Calculations on AgF₆NiRu (P-31c, No. 163) with r2SCAN+U yield an ab-plane hole mass of 11 m_0 and a m*_h,∥c of 11 m_0. Calculations on K₃O₆RuSr₂ (C2/m, No. 12) with r2SCAN yield a hole effective mass along the a axis of 3.1 m_0. Calculations on Na2CaTeS4 (Imma) with r2SCAN yield a m*_h,∥c of 0.41 m_0, a hole effective mass along b of 0.96 m_0 and a hole effective mass along the a axis of 2.2 m_0. Calculations on Pb₄S₅Sn (I4/mmm, No. 139) with r2SCAN+rVV10 yield an ab-plane hole mass of 0.14 m_0 and a m*_h,∥c of 0.23 m_0. With r2SCAN, we obtain for orthorhombic Bi₂O₆W (Pca2₁, No. 29) a hole effective mass along b of 2.5 m_0, a m*_h,∥c of 6.7 m_0 and a hole effective mass along the a axis of 6.8 m_0. With r2SCAN+rVV10, we obtain for Br₆GeLi₂Mg (R3, No. 146) an ab-plane hole mass of 2.3 m_0 and a m*_h,∥c of 6.7 m_0. With r2SCAN, we obtain for Ca₂MgO₆Pu (P2₁/c, No. 14) a hole effective mass along b of 3.1 m_0, a valence-band hole effective mass at an angle of 10° to the reciprocal axis c* of 3.6 m_0 and a hole mass 10° off the a-axis of 16 m_0. With r2SCAN+rVV10, we obtain for C₁₃H₉NO₆ (P-1, No. 2) an effective mass of holes at an angle of 16° to [1−11] of 4.9 m_0, an effective mass of holes at an angle of 17° to [1−1−1] of 10 m_0 and an effective mass of holes at an angle of 21° to [110] of 39 m_0.